First-principles data

Crystal & Space group & Case & Functional & Remark & Intragranular κ_lat along the a axis (grain size 100 nm) [W/m-K] & Single-grain lattice thermal conductivity κl (b axis, 100 nm grain) [W/m-K] & Single-grain lattice thermal conductivity κl (c axis, 100 nm grain) [W/m-K] \\
\hline
BaCu4TiO(PO4)4 & P4212 & at 600 K & r2SCAN meta-GGA & - & 1.9 & 1.9 & 1.1 \\
Sr2Ti7O16 & R-3 & at 300 K & r2SCAN meta-GGA & - & 2.1 & 2.1 & 2.6 \\
LaCuO3 & Pbcm & at 600 K & r2SCAN meta-GGA & - & 2.5 & 2.7 & 4.2 \\
Ca4SiP4 & P42/nmc & at 300 K & r2SCAN meta-GGA & - & 3.3 & 3.3 & 2.5 \\
ilmenite LiNbO3 & - & at 300 K & r2SCAN meta-GGA & - & 2.8 & 2.8 & 2.0 \\
Ba2Hf3S8 & C2/m & at 600 K & r²SCAN+rVV10 & - & 0.97 & 1.1 & 1.3 \\
Ba2SrS3 & P-3m1 & at 600 K & r²SCAN+rVV10 & - & 1.7 & 1.7 & 1.6 \\
LaTaN3 & Cm & at 600 K & r2SCAN meta-GGA & - & 2.3 & 4.2 & 2.1 \\
Sn3IrS8 & C2/m & at 300 K & r²SCAN+rVV10 & metallic, and in good metals electrons carry most of the heat; the lattice part leaves out scattering by electrons, so may be too high & 7.2 & 7.2 & 4.4 \\
paramontroseite VO2 & - & at 300 K & r²SCAN+U & - & 6.2 & 13 & 4.0 \\
Cu3Nb2O8 & P-1 & at 300 K & r2SCAN meta-GGA & - & 3.1 & 2.4 & 3.4 \\
TlSbO2 & C2/c & at 300 K & r²SCAN+rVV10 & - & 2.0 & 0.67 & 2.7 \\
MgMn2(BO3)2 & R-3 & at 600 K & r²SCAN+U & - & 2.3 & 2.3 & 1.9 \\
Zr2Pt2GaSb & I-42d & at 600 K & r2SCAN meta-GGA & - & 4.0 & 4.0 & 3.9 \\
Zn2FeAl3O8 & R-3m & at 300 K & r²SCAN+U & - & 12 & 12 & 12 \\
GeSbP & Pm & at 300 K & r²SCAN+rVV10 & - & 3.7 & 10 & 2.5 \\
SrCaMgSbAs & Cmc21 & at 600 K & r²SCAN+rVV10 & - & 1.5 & 0.93 & 0.96 \\
CrMoS4 & P-6m2 & at 600 K & r²SCAN+rVV10 & - & 23 & 23 & 0.49 \\
SrSnSi3O9 & P-6c2 & at 600 K & r2SCAN meta-GGA & - & 1.6 & 1.6 & 2.3 \\
Zn3ScGaO6 & R3m & at 600 K & r2SCAN meta-GGA & - & 7.7 & 7.7 & 2.8 \\
Sr3GaN3 & P63/m & at 600 K & r2SCAN meta-GGA & - & 1.7 & 1.7 & 2.4 \\
TaSbO5 & C2/c & at 300 K & r2SCAN meta-GGA & - & 6.5 & 2.8 & 2.1 \\
LaCuO2 & P63/mmc & at 300 K & r2SCAN meta-GGA & - & 5.8 & 5.8 & 6.8 \\
orthorhombic perovskite TbRhO3 & - & at 600 K & r2SCAN meta-GGA & - & 2.6 & 2.4 & 2.1 \\